Calculated properties

* AsCu2LaSb in P4/nmm, tetragonal: r²SCAN 400–700 nm absorption cross section per volume of a sphere in water in the small-particle limit 13 μm²/μm³, 700–1350 nm absorption cross section per volume of a sphere in water in the small-particle limit 6.2 μm²/μm³
* Be5C2N2Si in Pmmn, orthorhombic: HSE06 theoretical energy gap 1.8 eV
* a-Si92N8 (ρ = 2.439 g/cm³): r²SCAN+rVV10 (remark: a learned potential made the glass) cv (harmonic, 500 K) 0.837 J/g·K, cv (harmonic, 600 K) 0.862 J/g·K
* BaCdNaSb in P4/nmm, tetragonal: PBEsol C44 8.00 GPa, isotropic Poisson ratio (VRH) 0.371, longitudinal sound speed in the polycrystalline material 2.545 km s⁻¹, shear sound speed (polycrystalline) 1.152 km s⁻¹, Debye characteristic temperature from elastic data 122.7 K
* HgI3Mg in C2/m, monoclinic: r²SCAN+rVV10 formation energy relative to the convex hull 66 meV/atom, E_coh per atom 2.17 eV atom⁻¹, density 5.36 g/cm3, ΔHf (incl. SOC) -0.772 eV atom⁻¹
* At4NaSc in P2/m, monoclinic: r²SCAN+rVV10 electron effective mass along [010] 0.39 m₀
* Ga4Ir3La2Pt in P-4m2, tetragonal: r²SCAN C11 189 GPa, C12 109 GPa, C13 121 GPa, C33 199 GPa, C44 44.0 GPa, C66 34.5 GPa
* gamma-CuBr in F-43m: BLYP E_f -0.3 eV atom⁻¹ [experiment: formation enthalpy = -25.3 kcal/mol (298 K)]